Calculated properties

Crystal  Symmetry  Functional  Result
monoclinic ZrPtS4  P2/m, monoclinic  rev-vdW-DF2  cell volume V 122.0 Å³; number of atoms in the cell 6
cubic PbLaFeTiO6  F-43m, cubic  r2SCAN  cell volume V 486.2 Å³; number of formula units Z 4